With DFT (r2SCAN), we obtain for SrRhO$_4$ (C2/c) an average distance from Rh to its 6 nearest neighbors of 1.928 angstrom.